Calculated properties

We ran r²SCAN+rVV10 and r²SCAN on tetragonal Ga2AlSb3 (No. 119) and found that its maximum longitudinal piezoelectric stress coefficient is 0.20 C/m², its maximum longitudinal piezoelectric strain constant is 2.3 pC/N, its max. shear d coefficient is 4.0 pC/N, its magnitude of d_h is 0.0 pC/N, its maximum longitudinal piezoelectric voltage coefficient is 17.9 mV m/N and its highest thickness coupling coefficient k_t² is 0.3 %. We ran r²SCAN+rVV10 on monoclinic AgAuS2 (No. 12) (T/K = 600) and found that its phonon frequency at which cumulative κ_lat reaches 50% of the total is 66 1/cm and its phonon frequency at which cumulative κ_lat reaches 90% of the total is 237 1/cm. When tetragonal Ca2Pd3PtAs4 (No. 115) is calculated with r2SCAN, the Drude plasma frequency is 4.16 eV, the rms band velocity at the Fermi level is 5.73 ×10⁵ m/s, the figure of merit ρ_0λ is 17.6 ×10⁻¹⁶ Ω m², the smallest intraband plasma frequency is 3.14 eV, the maximum plasma energy ħω_p is 4.58 eV and the resistivity scaling figure of merit ρλ for the best axis is 14.3 ×10⁻¹⁶ Ω m². When rhombohedral Sc8PSe3S3 (No. 166) is calculated with r2SCAN, the interband imaginary permittivity ε″ at 3 eV is 3.4 and the interband imaginary permittivity ε″ at 5 eV is 6.2. When triclinic TeSe2 (No. 1) is calculated with r²SCAN+rVV10, the Se–Se nearest-neighbor distance is 2.41 Å and the nearest-neighbour Te–Se distance is 2.59 Å. When tetragonal MnCo2Zn (No. 123) is calculated with r2SCAN, the nearest-neighbour Mn–Co distance is 2.45 Å and the nearest-neighbour Co–Zn distance is 2.49 Å. We ran PBEsol on hexagonal Cu6Ge2S (No. 189) and found that its bulk elastic modulus is 127 GPa. We ran HSE06 on monoclinic Ag3Cd2AsO6 (No. 12) (under +2.4% shear between [010] and [100]) and found that its mean distance to the closest neighbouring atom is 1.982 Å, its shortest Cd–neighbor distance in the first coordination shell is 2.282 Å and its maximum distance from Cd to its first-shell neighbors is 2.325 Å. When trigonal Ge3Ga3Sb3SeS2 (No. 157) is calculated with r²SCAN+D3(BJ), the electron band mass is 0.24 m0. We ran r²SCAN+rVV10 with HSE06 band edges on an O vacancy defect (Vac_O) in triclinic C12H12CdCl2N2O2 (No. 2) (Δμ from equilibrium with the host's decomposition products) and found that its E_form (E_F at midgap) is 0.28 eV. We ran r2SCAN on the (10-3) surface of V8WGe (P2/m) and found that its work function Φ is 4.68 eV. We ran r²SCAN with HSE06 band edges on Ni3Si deposited on Si (110), with Sb segregation (remark: this method failed its lab check) and found that its φ_Bn is 0.40 eV and its φ_Bp is 0.72 eV. We ran HSE06 on orthorhombic Ba7Sr2Al6O18 (No. 58) and found that its calculated band-gap energy is 5.36 eV. When the cubic ScIrTe(110) surface (No. 216) is calculated with RPBE, the energy of carbon adsorption with the revised Perdew–Burke–Ernzerhof (RPBE) functional is 3.45 eV. When Zr incorporated on the Y sublattice (Zr_Y) in M'-YTaO4 (No. 13) (growth conditions giving the lowest defect formation energy) is calculated with r²SCAN with HSE06 band edges, the E_form at the VBM (q = +1) is -3.93 eV, the E_form at the VBM (q = 0) is 0.84 eV and the E_form at the VBM (q = -1) is 6.41 eV. When rhombohedral Y2C (0001) covered by bcc Li (111) is calculated with r²SCAN+rVV10, the work of separation W_sep is 1.25 J/m2, the shortest interatomic distance across the interface is 2.98 Å and the Φ(Li) − Φ(Y2C) is -1.13 eV.